According to r2SCAN, Li<sub>2</sub>SrMg<sub>2</sub>Pt (space group P-3m1) has a total magnetic moment of 0.00 μB per formula unit.
At the HSE06+D3 level, CdS (space group P3m1) shows a total magnetic moment of 0.00 μB per formula unit.
At the r2SCAN+rVV10 level, CuBe<sub>2</sub>AlTe<sub>4</sub> (space group I-42m) shows a total magnetic moment of 0.00 μB per formula unit.
At the r2SCAN level, Hf<sub>3</sub>B (space group P4<sub>2</sub>/n) shows a total magnetic moment of 0.00 μB per formula unit.
At the r2SCAN level, Pd<sub>2</sub>Sc<sub>2</sub>O<sub>7</sub> (space group Fd-3m) shows a total magnetic moment of 0.00 μB per formula unit.
According to r2SCAN, Mn<sub>3</sub>O(CN<sub>2</sub>)<sub>2</sub> (space group P-3m1) has a total magnetic moment of 0.00 μB per formula unit.
At the PBE+U level, Na<sub>7</sub>Mn<sub>5</sub>O<sub>12</sub> (space group C2) (remark: another spin order may be lower) shows a total magnetic moment of 18.0 μB per formula unit.
According to r2SCAN+rVV10, Li<sub>3</sub>ScTiV<sub>3</sub>Co<sub>5</sub>Ge<sub>5</sub> (space group Imm2) has a total magnetic moment of 0.09 μB per formula unit.
At the r2SCAN+rVV10 level, GdZrSb (space group I4/mmm) (remark: the magnetic order is undecided) shows a total magnetic moment of 7.8 μB per formula unit.
At the r2SCAN level, Ag2CdSiSe4 (space group I-42m) shows a total magnetic moment of 0.00 μB per formula unit.
At the GAM level, CrCo<sub>8</sub> (space group I4/mmm) (remark: another spin order may be lower) shows a total magnetic moment of 17.23 μB per formula unit.
According to r2SCAN+rVV10, Y4Zr4O5N4I6 (space group I-4m2) has a total magnetic moment of 0.00 μB per formula unit.
At the r2SCAN+rVV10 level, Mn3NiN (space group P21/m) shows a total magnetic moment of 0.00 μB per formula unit.
At the r2SCAN level, Nd<sub>2</sub>V<sub>3</sub>O<sub>10</sub> (space group I4/mmm) (remark: 4f moments left out; the magnetic order is undecided) shows a total magnetic moment of 0.63 μB per formula unit.
At the rev-vdW-DF2 level, SrIrIn<sub>2</sub> (space group Cmcm) shows a total magnetic moment of 0.00 μB per formula unit.
According to PBEsol, Fe<sub>2</sub>CoNi<sub>3</sub> (space group Cmmm) has a total magnetic moment of 8.87 μB per formula unit.